Simulation summary

At the GFN1-xTB (tight binding) level, C4 Si3 Zr1 (P3m1) shows a cell volume of 204.3 Å³ and a number of atoms in the cell of 16.

According to r2SCAN+rVV10, GeH4 (P42/mcm) has a cell volume of 74.60 Å³, a number of atoms in the cell of 10 and a volume per atom of 7.460 Å³.